DFT results

crystal & symmetry & theory & result \\
\hline
Cd3ZnSe4 & Cm & Stillinger-Weber (force field) & unit-cell volume (32 atoms) 844.0 Å³ \\
CuNb & No. 10 & HSE & unit-cell volume (Z = 3) 89.28 Å³ \\
TiBaO3 & No. 148 & GGA-PBEsol & unit-cell volume (hexagonal axes, 30 atoms) 421.2 Å³ \\
TaZrPb2O6 & No. 123 & GGA-PBEsol & unit-cell volume (Z = 1) 137.2 Å³; volume per atom 13.72 Å³ \\